molybdenum sulfide (MoS2), Ar hopping between interstitial positions, bulk 2H, charge state 0; HSE (remark: r2SCAN's barrier changed by -0.35 eV from the smaller supercell to the larger, so it may not be converged in the cell's size; r2SCAN's value in the smaller cell, where this and the later corrections are taken, differs from the larger cell's by 0.34 eV; this method missed its lab check); Em in the (0 0 1) plane: 1.42 eV
GaSb in F-43m, Ti migration by the interstitial mechanism, zinc-blende, charge +1, unpaired electrons: 3; r²SCAN (remark: The search reached its limit of time before it had tried every likely hop, so a lower path is likelier than usual); 3D migration energy barrier Em: 1.33 eV